First-principles data

- Sr2Ni4GaGe3 (P-4m2): r2SCAN Ge 4s orbital occupancy per atom 1.6, Ge 4s-band center vs. EF (occupied states) -8.80 eV, Ge 4p orbital occupancy per atom 3.3, Ge 4p-band center vs. EF (occupied states) -3.00 eV
- C12H16BrFN2Pd (P-1): r²SCAN+rVV10 N 2p orbital occupancy per atom 3.7, centroid of the occupied N 2p PDOS (E_VBM = 0) -5.52 eV, H 1s orbital occupancy per atom 0.6, centroid of the occupied H 1s PDOS (E_VBM = 0) -5.42 eV, Pd 4d orbital occupancy per atom 8.8, centroid of the occupied Pd 4d PDOS (E_VBM = 0) -1.89 eV
- Y2Ni4InGe3 (P-4m2): r2SCAN In 5p orbital occupancy per atom 2.3, In 5p-band center vs. EF (occupied states) -3.74 eV, Ge 4s orbital occupancy per atom 1.4, Ge 4s-band center vs. EF (occupied states) -9.20 eV, Ge 4p orbital occupancy per atom 3.1, Ge 4p-band center vs. EF (occupied states) -3.45 eV
- La2Cu2AsO2Te (P4mm): r2SCAN Te 5s orbital occupancy per atom 1.8, Te 5s-band center vs. EF (occupied states) -11.51 eV, Te 5p orbital occupancy per atom 4.7, Te 5p-band center vs. EF (occupied states) -3.04 eV
- CsICl2 (R-3m): r²SCAN+rVV10 Cs 5p orbital occupancy per atom 6.0, centroid of the occupied Cs 5p PDOS (E_VBM = 0) -6.81 eV, I 5p orbital occupancy per atom 4.8, centroid of the occupied I 5p PDOS (E_VBM = 0) -1.30 eV, Cl 3p orbital occupancy per atom 5.5, centroid of the occupied Cl 3p PDOS (E_VBM = 0) -1.98 eV
- Ta3Mo2Au (P4/mmm): r2SCAN Ta 5d orbital occupancy per atom 3.9, Ta 5d-band center vs. EF (occupied states) -2.39 eV, Mo 4d orbital occupancy per atom 5.4, Mo 4d-band center vs. EF (occupied states) -2.24 eV, Au 5d orbital occupancy per atom 9.5, Au 5d-band center vs. EF (occupied states) -5.66 eV
- Sn (P6/mmm): r2SCAN Sn 5s orbital occupancy per atom 1.6, Sn 5s-band center vs. EF (occupied states) -6.90 eV, Sn 5p orbital occupancy per atom 2.4, Sn 5p-band center vs. EF (occupied states) -3.24 eV
- ZrRhPtIn (F-43m): r2SCAN Zr 4d orbital occupancy per atom 2.8, Zr 4d-band center vs. EF (occupied states) -3.28 eV, Rh 4d orbital occupancy per atom 8.4, Rh 4d-band center vs. EF (occupied states) -2.53 eV, Pt 5d orbital occupancy per atom 8.9, Pt 5d-band center vs. EF (occupied states) -3.97 eV
- Zr3BS2 (C2/m): r2SCAN Zr 4d orbital occupancy per atom 3.0, Zr 4d-band center vs. EF (occupied states) -3.31 eV, B 2p orbital occupancy per atom 2.6, B 2p-band center vs. EF (occupied states) -2.46 eV, S 3p orbital occupancy per atom 4.6, S 3p-band center vs. EF (occupied states) -5.52 eV
- C10H14CuN2O7S2 (P-1): r²SCAN+rVV10 C 2p orbital occupancy per atom 2.8, centroid of the occupied C 2p PDOS (E_VBM = 0) -5.10 eV, O 2p orbital occupancy per atom 5.0, centroid of the occupied O 2p PDOS (E_VBM = 0) -3.57 eV, S 3p orbital occupancy per atom 2.6, centroid of the occupied S 3p PDOS (E_VBM = 0) -3.79 eV
- K2SrTh2Mo6O24 (P-1): r2SCAN K 3p orbital occupancy per atom 6.0, centroid of the occupied K 3p PDOS (E_VBM = 0) -11.33 eV, Th 6d orbital occupancy per atom 1.3, centroid of the occupied Th 6d PDOS (E_VBM = 0) -3.39 eV, Th 5f orbital occupancy per atom 0.6, centroid of the occupied Th 5f PDOS (E_VBM = 0) -2.16 eV
- Gd3PdAl3Ge2 (P-62m): r2SCAN Gd 5d orbital occupancy per atom 2.2, Gd 5d-band center vs. EF (occupied states) -2.68 eV, Gd 4f orbital occupancy per atom 7.0, Gd 4f-band center vs. EF (occupied states) -5.43 eV, Pd 4d orbital occupancy per atom 9.2, Pd 4d-band center vs. EF (occupied states) -4.14 eV
- Tl2YGaI6 (R3): r²SCAN+rVV10 Ga 4p orbital occupancy per atom 1.1, I 5p orbital occupancy per atom 5.3, centroid of the occupied I 5p PDOS (E_VBM = 0) -1.92 eV
- Rb4VF6 (R-3c): r²SCAN+U Rb 4p orbital occupancy per atom 6.0, centroid of the occupied Rb 4p PDOS (E_VBM = 0) -11.87 eV, V 3d orbital occupancy per atom 3.4, centroid of the occupied V 3d PDOS (E_VBM = 0) -0.76 eV, F 2p orbital occupancy per atom 5.7, centroid of the occupied F 2p PDOS (E_VBM = 0) -5.41 eV
- Y6Zn23C (Fm-3m): r2SCAN Y 4d orbital occupancy per atom 2.7, Zn 3d orbital occupancy per atom 10, Zn 3d-band center vs. EF (occupied states) -7.61 eV, C 2p orbital occupancy per atom 3.4, C 2p-band center vs. EF (occupied states) -1.97 eV
- V2O3F3 (P1): r²SCAN+U V 3d orbital occupancy per atom 2.8, centroid of the occupied V 3d PDOS (E_VBM = 0) -4.17 eV, O 2p orbital occupancy per atom 4.6, centroid of the occupied O 2p PDOS (E_VBM = 0) -3.50 eV, F 2p orbital occupancy per atom 5.6, centroid of the occupied F 2p PDOS (E_VBM = 0) -4.92 eV
- MgGeSiO5 (C2/c): r2SCAN O 2p orbital occupancy per atom 5.2, centroid of the occupied O 2p PDOS (E_VBM = 0) -2.89 eV
- La12GeSi6 (Im-3): r2SCAN La 5d orbital occupancy per atom 2.2, La 5d-band center vs. EF (occupied states) -1.58 eV, La 4f orbital occupancy per atom 0.1, La 4f-band center vs. EF (occupied states) -1.46 eV, Ge 4s orbital occupancy per atom 1.5, Ge 4s-band center vs. EF (occupied states) -7.85 eV
- Rh3Cu2Sb (P-3m1): r2SCAN Rh 4d orbital occupancy per atom 8.6, Rh 4d-band center vs. EF (occupied states) -2.48 eV, Cu 3d orbital occupancy per atom 9.7, Cu 3d-band center vs. EF (occupied states) -2.32 eV, Sb 5s orbital occupancy per atom 1.4, Sb 5s-band center vs. EF (occupied states) -10.92 eV
- La2TcO5 (I4/m): r2SCAN O 2p orbital occupancy per atom 4.8, centroid of the occupied O 2p PDOS (E_VBM = 0) -2.78 eV
- TlTiVO6 (P42nm): r2SCAN Tl 6s orbital occupancy per atom 0.7, centroid of the occupied Tl 6s PDOS (E_VBM = 0) -6.15 eV, Tl 6p orbital occupancy per atom 0.6, centroid of the occupied Tl 6p PDOS (E_VBM = 0) -3.97 eV, Ti 3d orbital occupancy per atom 1.9, centroid of the occupied Ti 3d PDOS (E_VBM = 0) -3.69 eV
- Sr5Si3F (I4/mcm): r2SCAN Si 3p orbital occupancy per atom 4.0, Si 3p-band center vs. EF (occupied states) -1.20 eV, F 2p orbital occupancy per atom 5.8, F 2p-band center vs. EF (occupied states) -6.97 eV
- Rb2PdCl2F4 (I4/mmm): r2SCAN Rb 4p orbital occupancy per atom 6.0, centroid of the occupied Rb 4p PDOS (E_VBM = 0) -8.08 eV, Pd 4d orbital occupancy per atom 7.8, centroid of the occupied Pd 4d PDOS (E_VBM = 0) -3.35 eV, Cl 3p orbital occupancy per atom 5.4, centroid of the occupied Cl 3p PDOS (E_VBM = 0) -1.11 eV
- YPtSn2 (P4/nmm): r2SCAN Y 4d orbital occupancy per atom 2.0, Y 4d-band center vs. EF (occupied states) -2.86 eV, Pt 5d orbital occupancy per atom 9.0, Pt 5d-band center vs. EF (occupied states) -3.93 eV, Sn 5s orbital occupancy per atom 1.4, Sn 5s-band center vs. EF (occupied states) -7.82 eV